First-principles data

Crystal, Symmetry, Method, Conventional cell volume [Å³], Number of formula units Z
In3P2Sb, F222, PET-MAD-S 1.6 (machine-learned potential), 685.5, 4